RuRhAl2 (P4/mmm) by r2SCAN → total magnetic moment 0.00 μB/formula unit
BaCu2Se2 (I4/mmm) by r2SCAN+rVV10 → magnetic moment per formula unit 0.00 μB
Fe4Rh5Pd2 (C2/m) by r2SCAN → net magnetic moment 18.99 μB per formula unit
Lu2MoO4(SeO3)2 (P-1) by r2SCAN → total magnetic moment 0.00 μB per formula unit
HfSeS (P21/m) by r2SCAN+rVV10 → magnetic moment 0.00 μB/formula unit
FeBC (P63mc) by PBEsol (remark: another spin order may be lower) → magnetic moment per formula unit 2.57 μB
V2SnWS8 (Pmm2) by PBEsol+SOC (remark: another spin order may be lower) → magnetic moment 1.12 μB/formula unit
LuFe2O4 (R-3m) by rev-vdW-DF2 (remark: other calculations of this phase find no net moment) → magnetic moment 9.01 μB/formula unit
Ag2SiF6 (P-3m1) by r2SCAN → total magnetic moment 0.00 μB per formula unit
Mn2HfTiO6 (R3) by mBJ → magnetic moment 0.00 μB/formula unit
Y2CuGaGe2 (P-6m2) by r2SCAN → total magnetic moment 0.00 μB per formula unit
CaLaSn2 (Amm2) by r2SCAN → total magnetic moment per formula unit 0.00 μB
FeHCl4 (P21/m) by r2SCAN+U+rVV10 → magnetic moment 0.00 μB/formula unit
Sr2MgReO6 (C2/m) by PBE → magnetic moment 1.0 μB per formula unit
LaCo3B4O12 (C2) by r2SCAN (remark: another spin order may be lower) → total magnetic moment 4.0 μB per formula unit
Ba3Fe2O7 (Cmcm) by HSE06 → magnetic moment per formula unit 0.00 μB
ZnMn3O7 (R-3) by r2SCAN+U → magnetic moment 9.00 μB/formula unit
inverse spinel NiFe2O4 (Imma) by r2SCANh → net magnetic moment 2.00 μB per formula unit
Sc5ON4 (I4/m) by r2SCAN → net moment 0.00 μB/formula unit
CsBiTe2 (P63/mmc) by r2SCAN+rVV10 → magnetic moment 0.00 μB per formula unit
Gd3Co6Sn5 (Immm) by PBE+U (remark: another spin order may be lower) → total spin moment 17.44 μB per formula unit
uranium tetraboride (P4/mbm) by PBE0 → magnetic moment 2.34 μB/formula unit
BaLa4Bi4Te (I4/mmm) by r2SCAN → net magnetic moment 0.00 μB/formula unit
trigonal platinum dibismuthide (P31m) by r2SCAN+D4 → net magnetic moment per formula unit 0.00 μB